compound	symmetry	case	method	lattice thermal conductivity along the most conductive direction at 300 K from the Boltzmann transport equation with HSE06 [W m-1 K-1]	HSE06-BTE average κ_lat at 300 K with no isotope scattering [W m-1 K-1]	τ_4ph⁻¹/τ_tot⁻¹ for heat-carrying phonons at T = 300 K (HSE06, Boltzmann equation) [%]	phonon mean-free-path at a normalised accumulated thermal conductivity of 0.5 at 300 K (Peierls–Boltzmann equation, HSE06) [nm]	κph(300 K) along a from HSE06 Boltzmann transport calculations [W m-1 K-1]	lattice thermal conductivity along the b axis at 300 K from the Boltzmann transport equation with HSE06 [W m-1 K-1]
AlSiAs	R3m	temperature: 300	HSE06	68.60	60.61	9.9	329.5	68.60	68.60